Computed values

1. (010) orthorhombic Sr2Ge surface: DD-RSH-CAM, as a correction to r2SCAN surface ionization energy (IE) calculated with the DD-RSH-CAM hybrid functional 2.94 eV, depth of the DD-RSH-CAM conduction band minimum below the vacuum level 2.19 eV
2. (0001) NaNbF6 surface in No. 148: DD-RSH-CAM, as a correction to r2SCAN+rVV10 surface ionization energy (IE) calculated with the DD-RSH-CAM hybrid functional 15.54 eV, depth of the DD-RSH-CAM conduction band minimum below the vacuum level 3.52 eV